Pd₃CuGa (space group No. 65) by r²SCAN => conventional cell volume 280.8 Å³, number of atoms in the cell 20
CaMn8O16 (space group Pc) by r2SCAN+U => unit cell volume (50 atoms) 541.5 Å³
LaRhPtP (space group P4/nmm) by r²SCAN => unit-cell volume (Z = 2) 153.7 Å³
Ti₂VMoN₂ (space group No. 44) by r2SCAN+D3(BJ)+SOC => unit cell volume (12 atoms) 140.3 Å³
wurtzite ZnSe (space group P63mc) by PET-MAD-S 1.6+D3(BJ) (machine-learned potential) => cell volume (Z = 2) 89.54 Å³
Fe₅(PO₄)₂(P₂O₇)₂ (space group No. 4) by r2SCAN+U => unit cell volume (Z = 2) 850.7 Å³, volume per atom 12.89 Å³
MgCuO₂ (space group No. 141) by GGA-PBE => conventional cell volume (16 atoms) 157.2 Å³
Sr2TiSnO6 (space group Pmm2) by MACE-MPA-0+D3(BJ) (machine-learned potential) => volume of the conventional unit cell 128.4 Å³, number of atoms in the cell 10
La₃CoBi (space group No. 62) by r2SCAN+rVV10 => cell volume V 602.0 Å³, number of atoms in the cell 20
Al₄PN₃ (space group No. 215) by r2SCAN+SOC => conventional cell volume 100.8 Å³, number of atoms in the cell 8
CoPtAgCu (space group No. 25) by r2SCAN+rVV10 => unit cell volume (Z = 1) 55.51 Å³
trilithium arsenate (Li₃AsO₄) (space group No. 121) by PET-OMat-S (machine-learned potential) => unit cell volume 173.2 Å³, number of atoms in the cell 16, volume per atom 10.83 Å³
barium titanium selenide (BaTiSe₃) (space group No. 38) by SevenNet-l3i5 (machine-learned potential) => unit-cell volume 266.2 Å³, number of atoms in the cell 10
Sn₂PtSe₆ (space group No. 162) by r2SCAN+rVV10 => cell volume V (9 atoms) 226.6 Å³
TaTiSb (space group No. 129) by DFT-LDA => unit cell volume 108.1 Å³, number of formula units Z 2
α-MnS (space group Fm-3m) by SevenNet-l3i5 (machine-learned potential) (remark: not the ground state) => volume of the conventional unit cell (Z = 4) 134.2 Å³